Calculated properties

According to r2SCAN with HSE06 band edges, the Va_{Ge} defect in Sr2Ge3O8 [C2/m] (Wyckoff site 4h, x = 0, y = 0.26, z = 0.5) has an unpaired electron count at charge +2 of 0.00, an unpaired electron count at charge +1 of 1, an unpaired electron count at charge 0 of 2, an unpaired electron count at charge -1 of 1, an unpaired electron count at charge -2 of 0.00 and an unpaired electron count at charge -3 of 1.
According to r2SCAN, MgWO4 [Pbcn] has a Fröhlich polaron constant α of conduction electrons of 4.58, an electron polaron binding energy of 374 meV, a Fröhlich coupling constant α for holes of 4.04, a hole polaron binding energy of 327 meV and a h⁺ polaron eff. mass of 8.1 m_e.